DFT results

tetragonal ZrAu2 (space group I4/mmm) was studied in revTPSS, where its unit cell volume equals 110.0 Å³ and its number of atoms in the cell equals 6.
Within DFT-LDA, hexagonal KZnAs (space group P63/mmc) is found to have a unit cell volume (Z = 2) of 146.5 Å³.
W (space group Im-3m) was studied in OFR2, where its unit cell volume (2 atoms) equals 31.40 Å³.
orthorhombic Nb3Ru5Ir4 (space group Pmmm) was studied in DFT (r2SCAN), where its unit cell volume equals 175.6 Å³ and its number of formula units Z equals 1.
monoclinic Co2Cu2In2BiSb (space group Pm) was studied in PET-OMat-S (machine-learned potential), where its unit cell volume (Z = 1) equals 141.7 Å³ and its volume per atom equals 17.71 Å³.
trigonal Be3Hg5S6Se2 (space group P3m1) was studied in DFT (r2SCAN), where its unit cell volume (Z = 1) equals 353.3 Å³.
Cu4Sc4Se7S (space group Imm2) was studied in DFT (PBEsol), where its unit cell volume equals 741.2 Å³, its number of formula units Z equals 2 and its volume per atom equals 23.16 Å³.
orthorhombic YRhOsS5 (space group Pca21) was studied in r²SCAN+rVV10, where its unit cell volume equals 564.8 Å³, its number of formula units Z equals 4 and its volume per atom equals 17.65 Å³.
Within DFT (PBE), orthorhombic Li5MnN4 (space group Pmmn) is found to have a unit cell volume (Z = 2) of 200.2 Å³.
Within r²SCAN+rVV10, orthorhombic (NH4)2CuBr3 (space group Pnma) is found to have a unit cell volume of 744.2 Å³, a number of atoms in the cell of 56 and a volume per atom of 13.29 Å³.
Within SCAN+rVV10, tetragonal TaW5Mo2 (space group I4/mmm) is found to have a unit cell volume of 252.1 Å³ and a number of atoms in the cell of 16.
orthorhombic Rb2InGe4As7 (space group Pmn21) was studied in r²SCAN+rVV10, where its unit cell volume (Z = 2) equals 778.1 Å³.